CdMg4S3Te2 (Imm2, No. 44) was studied in SCAN (remark: doubtful: it includes the strain energy of another functional's geometry), where its formation energy equals -1.21 eV/atom. K6FeCl8 (Immm) was studied in r²SCAN+U+rVV10, where its electron effective mass equals 46.00 m_e. Within HSE06, NaCa3(CO3)4 (R32, No. 155) is found to have a calculated gap of one spin of 6.99 eV. KCmW2O8 (C2/c) was studied in r2SCAN, where its net moment equals 0.00 μB per formula unit. Ba3ScTe5 (P6_3/mcm, No. 193) was studied in r²SCAN+rVV10, where its density equals 5.89 g/cm³, its energy above competing phases equals 0 meV/atom, its cohesive energy equals 4.41 eV/atom and its states at Fermi level equals 0.19 per eV per atom. Within PBEsol+DMFT, NiGa2Se4 (I-4, No. 82) is found to have a largest lasting moment of a d shell in the paramagnet of 0.596 μB, a largest instantaneous moment of a d shell of 1.086 μB and a mass enhancement of the quasiparticles of 1.715. Within r²SCAN+U, UMo2O8 (Pban, No. 50) is found to have an electron mass (along a) of 1.6 m_e and an electron mass (along c) of 17 m_e. Within r²SCAN+rVV10, Y4Bi3Se (Cmmm, No. 65) is found to have a bulk modulus of 65 GPa. Ti2InN MAX phase (under uniaxial strain of -2.4% in the [1-100] direction) was studied in PBEsol+DMFT, where its largest lasting moment of a d shell in the paramagnet equals 0.112 μB, its largest instantaneous moment of a d shell equals 1.562 μB and its mass enhancement of the quasiparticles equals 1.200. Within r²SCAN+U, CeAmCl6 (P-6, No. 174) is found to have a site moments (Ce) of 0.96 μB and a site moments (Am) of 5.86 μB. BaBi4O6Br2 (I4/mmm, No. 139) was studied in r²SCAN + SOC (remark: The undoped crystal's own electrons and holes change the coefficient by 10 μV/K or more up to 10²¹ per cm³ at 300 K, up to 10²¹ at 600 K and up to 10²¹ at 900 K, and the second set's often at heavier doping and lower temperature too. Those values, of which some even have their sign reversed, hang on the overlap, and on giving electrons and holes the same relaxation time. r2SCAN can close a real gap), where its undoped Seebeck coefficient (300 K) equals -2 μV/K, its undoped Seebeck coefficient (600 K) equals -9 μV/K and its undoped Seebeck coefficient (900 K) equals -16 μV/K. Within r2SCAN, cubic calcium titanate (Pm-3m, No. 221) is found to have a formation energy of -3.38 eV/atom. In experiments on CaTiO3 (Pnma), the formation enthalpy is -1658.5 kJ/mol (298 K). Ta6O (C2/m, No. 12) (+1.2% equibiaxial strain in (001)) was studied in PBEsol, where its density of states within about 0.2 eV of the Fermi level equals 0.513 states/eV per atom, its energy relative to the unstrained cell equals 4.607 meV/atom and its mean in-plane stress, positive in tension equals 3.869 GPa. Within PBEsol, the (110) surface of CaSc4Pd5 (P4/mmm) (9.4 Å film) is found to have a surface energy of 1.21 J/m2. Within r2SCAN, Tl2Sr(SeO4)2 (R-3m, No. 166) is found to have a field gradient Vzz (Tl) of -2.60 ×10²¹ V/m², a field gradient's asymmetry (Tl) of 0.00, a field gradient Vzz (Sr) of -8.59 ×10²¹ V/m², a field gradient's asymmetry (Sr) of 0.00, a quadrupole coupling size (Sr) of 63.3 MHz and a highest NQR line (Sr) of 10.6 MHz. Within r²SCAN+rVV10, the chalcopyrite In0.5Ga0.5As(110) surface is found to have a surface energy of 0.76 J/m2.